| Crystal | Space group | measured | Functional | Result |
|---|---|---|---|---|
| intermetallic Ta₄Mo₃Fe | No. 47 | - | r²SCAN | shear modulus 96 GPa; Young's modulus 253 GPa |
| manganese tin oxide (MnSnO₄) | No. 109 | - | r2SCAN+U | shear modulus 102 GPa; Young's modulus 265 GPa; Poisson ratio 0.30; density 6.15 g/cm³; hydrostatic bulk modulus 215 GPa; universal anisotropy index 2.7 |
| Ba2InWO6 | I4/mmm | - | r2SCAN+U | shear modulus 79.2 GPa; Young's modulus 203 GPa; Poisson ratio 0.29; density 7.82 g/cm³; hydrostatic bulk modulus 158 GPa; universal anisotropy index 0.09 |
| intermetallic Ta₂WRh₉ | No. 123 | - | r²SCAN | shear modulus 170 GPa; Young's modulus 427 GPa; Poisson ratio 0.26; density 14.2 g/cm³; hydrostatic bulk modulus 294 GPa; universal anisotropy index 0.28 |
| LaRu2Sb2 | P4/nmm | - | r²SCAN | shear modulus 44.4 GPa; Young's modulus 120 GPa; Poisson ratio 0.35; density 8.97 g/cm³; hydrostatic bulk modulus 133 GPa; universal anisotropy index 0.02 |
| WFeBr₃Cl₃ | No. 51 | - | r2SCAN+U+rVV10 | shear modulus 7 GPa; Young's modulus 18 GPa |
| calcium nickel palladium silicide (CaNiPdSi₂) | No. 119 | - | r²SCAN | shear modulus 53.5 GPa; Young's modulus 139 GPa; Poisson ratio 0.30; density 5.33 g/cm³; hydrostatic bulk modulus 114 GPa; universal anisotropy index 0.22 |
| Sr4Ga3Sn | Pmm2 | - | r²SCAN | shear modulus 22.5 GPa; Young's modulus 55.1 GPa; Poisson ratio 0.23; density 4.38 g/cm³; hydrostatic bulk modulus 33.3 GPa |
| intermetallic Fe₃Rh₄Ga | No. 123 | - | r²SCAN | shear modulus 86.1 GPa; Young's modulus 228 GPa; Poisson ratio 0.32; density 10.1 g/cm³; hydrostatic bulk modulus 215 GPa; universal anisotropy index 0.70 |
| Zn₂O₂F₄ | No. 12 | - | r2SCAN+rVV10 | shear modulus 15.4 GPa; Young's modulus 40.0 GPa; Poisson ratio 0.30; density 3.93 g/cm³; hydrostatic bulk modulus 24.5 GPa; universal anisotropy index 5.0 |
| magnesium hafnium boride (Mg₃Hf₅B₈) | No. 187 | - | r²SCAN | shear modulus 102.7 GPa; Young's modulus 247 GPa |
| avogadrite (KBF4) | Pnma | density = 2.505 g/cm³ (orthorhombic) | r²SCAN | shear modulus 10.0 GPa; Young's modulus 26.4 GPa; Poisson ratio 0.31; density 2.60 g/cm³; hydrostatic bulk modulus 23.7 GPa; universal anisotropy index 1.2 |
| yttrium tritelluride (YTe₃) | No. 63 | - | r2SCAN+rVV10 | shear modulus 24.6 GPa; Young's modulus 62.6 GPa; Poisson ratio 0.27; density 6.53 g/cm³; hydrostatic bulk modulus 41.2 GPa; universal anisotropy index 2.0 |
| intermetallic Ca₂Pt₂ZnSn₃ | No. 8 | - | r²SCAN | shear modulus 37.2 GPa; Young's modulus 95.4 GPa; Poisson ratio 0.28; density 8.51 g/cm³; hydrostatic bulk modulus 70.2 GPa; universal anisotropy index 1.0 |
| Ca3Hf2O7 | Cmc21 | - | r²SCAN | shear modulus 79 GPa; Young's modulus 201 GPa |
| gallium vanadium oxide (Ga₃VO₇) | No. 160 | - | r²SCAN | shear modulus 58.2 GPa; Young's modulus 155 GPa; Poisson ratio 0.33; density 4.73 g/cm³; hydrostatic bulk modulus 152 GPa; universal anisotropy index 0.06 |
| magnesium platinum fluoride (MgPtF₆) | No. 12 | - | r2SCAN+rVV10 | shear modulus 28.2 GPa; Young's modulus 71.4 GPa; Poisson ratio 0.27; density 5.68 g/cm³; hydrostatic bulk modulus 37.8 GPa; universal anisotropy index 6.1 |
| lead zirconium oxide (PbZr₃O₈) | No. 121 | - | r²SCAN | shear modulus 46.8 GPa; Young's modulus 129 GPa; Poisson ratio 0.38; density 7.18 g/cm³; hydrostatic bulk modulus 172 GPa; universal anisotropy index 6.3 |
| Ag₆SeSF₂ | No. 1 | - | r²SCAN | shear modulus 7.5 GPa; Young's modulus 21.4 GPa; Poisson ratio 0.42; density 7.07 g/cm³; hydrostatic bulk modulus 43.4 GPa; universal anisotropy index 3.6 |
| Sc₆P₃TeS₂ | No. 12 | - | r²SCAN | shear modulus 64.2 GPa; Young's modulus 157 GPa; Poisson ratio 0.22; density 3.92 g/cm³; hydrostatic bulk modulus 93.1 GPa; universal anisotropy index 0.37 |
| C₈H₁₂N₂S₂Zn₂ | No. 36 | - | r2SCAN+rVV10 | shear modulus 16.4 GPa; Young's modulus 41.6 GPa; Poisson ratio 0.27; density 2.24 g/cm³; hydrostatic bulk modulus 26.0 GPa; universal anisotropy index 1.8 |
| Zr10VBi5 | I422 | - | r²SCAN | shear modulus 50.7 GPa; Young's modulus 131 GPa; Poisson ratio 0.29; density 9.06 g/cm³; hydrostatic bulk modulus 104 GPa; universal anisotropy index 0.44 |
| Sc₂AsTe | No. 166 | - | r²SCAN | shear modulus 53 GPa; Young's modulus 130 GPa |
| barium silver gold sulfide (BaAgAuS₂) | No. 67 | - | r²SCAN | shear modulus 18.8 GPa; Young's modulus 50.7 GPa; Poisson ratio 0.35; density 7.19 g/cm³; hydrostatic bulk modulus 54.4 GPa; universal anisotropy index 1.8 |